CrTlCsCl6 in P312 was studied in r2SCAN+U+rVV10, where its site moments (Tl) equals -0.26 μB, its site moments (Cr) equals 2.69 μB and its site moments (Cl) equals -0.09 μB.

InRh2Y in P4/mmm was studied in r²SCAN, where its unscreened plasma energy of free electrons equals 3.57 eV, its least unscreened plasma energy over polarisations equals 2.65 eV, its lowest plasmon equals 11.94 eV, its plasmonic quality −ε1/ε2 at 633 nm equals 0.24, its sunlight absorbed by an opaque piece equals 45 % and its daylight through a 10 nm film equals 35 %.

Within r²SCAN, Sc4GeC2As in P-6m2 is found to have a bulk modulus of 113 GPa.

Within r²SCAN, PbSb2O6-type CaSb2O6 in P-31m (at 300 K) is found to have a median speed (heat carriers along the worst direction) of 1.8 km/s and a median lifetime (heat carriers along the worst direction) of 18 ps.

ZnZr2Mg2 in I4/mmm was studied in WC, where its lowest optical phonon at the zone centre (negative if imaginary) equals 96.39 cm⁻¹.

CuMn2InTe4 in I-42m was studied in PBEsol+DMFT, where its largest lasting moment of a d shell in the paramagnet equals 4.811 μB and its largest instantaneous moment of a d shell equals 4.832 μB.

gallium antimonide in R-3m was studied in r2SCAN+rVV10, where its formation energy equals 0.15 eV per atom. In experiments on GaSb (F-43m), the formation enthalpy is -41.8 kJ/mol, or -0.217 eV/atom (298 K).

Within HSE06 + SOC, Tl2SiSe3 in P-1 is found to have a undoped carriers of each sign (900 K) of 1e+15 per cm³.

Within r2SCAN + SOC, RhFeSrSi2 in I-4m2 is found to have an orbital moments (spins along b, Fe) of 0.066 μB.

Within r2SCAN with HSE06 band edges, interstitial H in SrMg2N2 in P-3m1 (in the growth that favours it most) (remark: further charges may be stable) is found to have a formation energy with Fermi level in mid gap of 0.80 eV.

Within r2SCAN+rVV10, silver tetrachlorogallate in P-42c is found to have an energy above hull of 25 meV/atom, a cohesive energy of 3.06 eV/atom and a density of 3.21 g/cm³.

GaCoV6 in Pm-3 was studied in r²SCAN, where its electrons per atom (filled shells, Ga 4p) equals 2.7 and its band centre from the Fermi level (filled shells, Ga 4p) equals -3.25 eV.